Simulation summary

According to r2SCAN+rVV10, Pt2H (space group Cm, monoclinic) has a cell volume (Z = 4) of 143.0 Å³.
At the DFT (PBEsol) level, half-Heusler SnCoNb shows a cell volume of 204.5 Å³ and a number of atoms in the cell of 12.
According to MACE-MPA-0 (machine-learned potential), CaSeO4 (space group I-4, tetragonal) (remark: doubtful: it relaxed to a cell whose proportions differ from the given one's by over 8%) has a cell volume of 290.3 Å³ and a number of formula units Z of 2.
At the hybrid DFT (HSE06) level, Er2SbSe (space group R-3m, rhombohedral) shows a cell volume (hexagonal axes, 12 atoms) of 312.5 Å³.
At the DFT (PBEsol) level, GaAgSe2 (space group P-4m2, tetragonal) shows a cell volume of 97.20 Å³ and a number of atoms in the cell of 4.
According to TM, inverse Heusler SnRuMn2 has a cell volume (Z = 4) of 241.3 Å³ and a volume per atom of 15.08 Å³.
At the DFT (PBE) level, TbNi5Sn (space group P63/mmc) shows a cell volume (28 atoms) of 401.0 Å³ and a volume per atom of 14.32 Å³.
At the DFT (PBE) level, CsRb3H4 (space group Pm-3m) shows a cell volume of 231.7 Å³ and a number of formula units Z of 1.